Crystal & Symmetry & Method & Distance to the next valence band of its spin [eV] \\
\hline
M-type GdTaO4 & C2/c & r2SCAN meta-GGA & 0.17 \\